compound & space group & system & method & remark & result \\
\hline
Ca$_{0.125}$Sr$_{0.875}$SiO$_3$ & P$\bar{1}$ & statistically disordered mixed crystal & HSE06 & - & theoretical energy gap 6.2 eV \\
Nb2Mn3Fe & C2 & - & r2SCAN & - & number of 4d electrons per niobium atom in filled states 4.4; DOS-weighted average of E − E$_F$ over occupied Nb 4d states -2.09 eV; number of 3d electrons per manganese atom in filled states 5.7; DOS-weighted average of E − E$_F$ over occupied Mn 3d states -2.69 eV; number of 3d electrons per iron atom in filled states 6.7; DOS-weighted average of E − E$_F$ over occupied Fe 3d states -2.57 eV \\
copper oxide (Cu$_2$O) & Pn$\bar{3}$m & - & Boltzmann transport at a constant relaxation time (r²SCAN's bands fitted to HSE06's, with spin-orbit coupling) & - & power factor S²σ at optimal electron doping at 600 K for a relaxation time of 10 fs 11.0 μW/(cm K²); maximum n-type power factor along the best axis at 600 K (τ = 10 fs) 11.0 μW/(cm K²); power factor S²σ at optimal hole doping at 600 K for a relaxation time of 10 fs 36.9 μW/(cm K²); best-axis power factor S²σ at optimal hole doping at 600 K for a relaxation time of 10 fs 36.9 μW/(cm K²); conductivity mass for n-type doping of 10²¹ cm⁻³ at 600 K 0.94 m₀; n-type Seebeck coefficient S (CRTA, n = 10²¹ cm⁻³, T = 600 K) -62 μV K⁻¹ \\
Sc$_8$RhPd$_2$ intermetallic & C2/m & - & r2SCAN & - & unscreened Drude plasma frequency ħω_p 1.71 eV; minimum Drude plasma frequency over polarization directions 1.44 eV; lowest plasmon energy 12.57 eV; plasmonic quality factor −ε$_1$/ε$_2$ at 633 nm 0.05; solar absorptance of an opaque sample 48 %; luminous transmittance T$_{lum}$ for a 10 nm thin film 33 % \\
scandium rhodium silicide (ScRh$_3$Si$_2$) & Imma & - & r2SCAN & - & DOS at the Fermi level 0.19 per eV per atom \\
potassium thallium fluoride (KTl$_2$F$_8$) & C2/m & - & r2SCAN & - & spin splitting between the valence band edges 0.04 eV; opposite-spin conduction band edge above the CBM 1.50 eV \\
Zr$_2$Cu$_2$In intermetallic & P4/mbm & - & r2SCAN & - & DOS at the Fermi level 0.63 per eV per atom \\
Fm$\bar{3}$m TaC(100)/P$\bar{6}$2m SrP(10$\bar{1}$0) & - & - & r²SCAN+rVV10 & - & d$_{min}$ (film–substrate) 2.66 angstrom; interfacial dipole energy 1.27 eV \\
Na2InUTe4 & P2/m & - & HSE06 & - & theoretical energy gap 0.0 eV \\
Hf$_2$Ti$_2$Fe$_3$Ir intermetallic & P4mm & superlattice with a 2 + 2 repeat & PBEsol+SOC & doubtful & electronic DOS in a window of about ±0.4 eV centered on the Fermi energy 0.693 states/eV per atom \\
Mn$_2$FeZn intermetallic & P4/mmm & - & r2SCAN & - & site magnetic moment (max.) 3.64 μB; magnetisation μ$_{0M}$ 2.12 T; absolute DOS spin polarization at E$_F$ 49 %; energy by which FM order is favored over the best competing order 12 meV per magnetic atom \\
sodium platinum titanium oxide (Na$_4$Pt$_3$TiO$_8$) & C2/m & V$_\text{Pt}$ center, site 4e, (x, y, z) = (0.25, 0.25, 0), μ limit with the lowest defect E$_{form}$ & r²SCAN with HSE06 band edges & further charges may be stable & formation energy ΔE$_f$ with the Fermi level at the center of the bandgap 0.23 eV \\
ScZrNb3C3N2 & R3m & spin-orbit: if heavy & isotropic Eliashberg theory in r²SCAN & - & isotropic Migdal–Eliashberg critical temperature 14.9 K \\
YPt$_7$ intermetallic & Fm$\bar{3}$m & - & r2SCAN & - & average volume per atom 16 Å^3/atom \\
strontium titanium oxide (Sr$_{16}$Ti$_{12}$O$_{39}$) & P1 & - & r²SCAN+U & - & net magnetization 0.0 μB per atom \\
mercury cadmium telluride (HgCd$_7$Te$_8$) & F$\bar{4}$3m & V$_\text{Hg}$ center, growth conditions most conducive to defect formation & r²SCAN+rVV10 with HSE06 band edges & further charges may be stable & formation energy ΔE$_f$ with the Fermi level at the center of the bandgap 1.17 eV \\
TiRhIr$_4$ intermetallic & Cmmm & - & r2SCAN & - & electronic density of states N(E$_F$) with SO coupling 0.85 per eV per atom; E$_{coh}$ with spin-orbit coupling 6.39 eV atom⁻¹ \\
Al$_2$IrMn$_2$Ni$_2$Pt & P$\bar{4}$m2 & - & r2SCAN & - & colour parameter L* 74; a* 3; yellowness (b*) 4; C*$_{ab}$ 5 \\
Ta2Pd3Se8 & Pbam & Ta on Pd's site, site 4g at 0.14 0.28 0, in the growth that favours it most & r²SCAN with HSE06 band edges & further charges may be stable & defect formation energy of the +3 charge state for E$_F$ at the valence band edge -0.01 eV; defect formation energy of the +2 charge state for E$_F$ at the valence band edge -0.12 eV; defect formation energy of the +1 charge state for E$_F$ at the valence band edge 0.02 eV; defect formation energy of the 0 charge state for E$_F$ at the valence band edge 1.20 eV \\
Ti3VC2P2 & P3m1 & - & TM & - & electronic DOS in a window of about ±0.4 eV centered on the Fermi energy 0.463 states/eV per atom \\
Ba$_2$Mg$_5$In$_5$ intermetallic & Pmmm & - & r2SCAN & - & reflectance trough wavelength 480 nm; R$_{min}$ at the reflectivity dip 61 % \\
cesium manganese indium chloride (CsMnInCl$_6$) & P312 & - & r²SCAN+U+rVV10 & - & energy above hull (E$_{hull}$) 28 meV/atom; D$_{calc}$ 2.97 g cm⁻³ \\
thorium manganese germanide (ThMn$_2$Ge$_2$) & I4/mmm & - & r2SCAN & - & absolute local spin moment on Mn including SOC 3.60 μB \\
CrFO & P2$_1$/m & - & r²SCAN+U & - & energy above hull (E$_{hull}$) 93 meV/atom; D$_{calc}$ 4.00 g cm⁻³ \\